Calculated properties

## HfZrMnRu (P4mm, #99)
DFT (r2SCAN) results
magnetic polarization J: 0.32 T
spin polarization P at the Fermi energy: -32 %

## Sr2BiScO6 (P21/c, #14), Sc antisite on the Bi site (Sc_Bi)
r2SCAN with HSE06 band edges results
no. of unpaired e⁻ (charge 0): 0.00
no. of unpaired e⁻ (charge -1): 1
no. of unpaired e⁻ (charge -2): 0.00

## CoSn2O5 (Cmcm, #63), at 600 K
r2SCAN+U results
lattice thermal conductivity along the a axis: 3.5 W m⁻¹ K⁻¹
κ_lat (b axis): 3.5 W m⁻¹ K⁻¹
lattice thermal conductivity along the c axis: 3.7 W m⁻¹ K⁻¹

## Pb3MoO6 (C2/c, #15)
DD-RSH-CAM with spin-orbit coupling results
computed difference between the lowest direct and fundamental band gaps (E_dir − Eg) in DD-RSH-CAM: 0.00 eV

## indium oxyfluoride (InOF) (Fddd, #70)
DFT (r2SCAN) results
computed energy gap: 2.14 eV

## NaLaZr2O6 (Imm2)
DFT (r2SCAN) results
electron effective mass along the a axis: 0.64 m_e
electron effective mass along the c axis: 0.84 m_e
effective mass of electrons along the crystallographic b axis: 10 m_e

## CaNi3PdB (P6/mmm)
DFT (r2SCAN) results
Vzz(Ni): -3.07 ×10²¹ V/m²
asymmetry parameter η of the Ni EFG tensor: 0.32
magnitude of CQ(Ni): 12.0 MHz
highest NQR transition frequency for Ni: 6.12 MHz
Vzz(Pd): -5.35 ×10²¹ V/m²
asymmetry parameter η of the Pd EFG tensor: 0.00

## BaLa3 (P4/mmm, #123)
DFT (PBEsol) results
second-order elastic constant C13: 13.12 GPa
second-order elastic constant C33: 35.02 GPa
second-order elastic constant C44: 17.67 GPa
direction-averaged ωp: 4.011 eV
ab-plane unscreened plasma frequency: 4.161 eV
ωp ∥ c: 3.695 eV

## wolframite-type ScTaO4 (P2/c), N on O's site, site 4g at 0.28 0.39 0.06
r2SCAN with HSE06 band edges results
no. of unpaired e⁻ (charge +3): 0.00
no. of unpaired e⁻ (charge +1): 0.00
no. of unpaired e⁻ (charge 0): 1
no. of unpaired e⁻ (charge -1): 0.00

## NaYIrO4 (Pnma, #62), (110)-oriented surface
DFT (r2SCAN) results
surface ionisation energy: 3.42 eV

## MnFeAlB2 (Amm2)
DFT (r2SCAN) results
dNN(B–B): 1.75 Å
closest Mn–B contact distance: 2.14 Å
closest Fe–B contact distance: 2.15 Å
closest Al–B contact distance: 2.29 Å

## AlGa2SbO7 (Cm, #8)
optB88-vdW results
reciprocal of the direction-averaged inverse hole effective mass: 3.422 m_e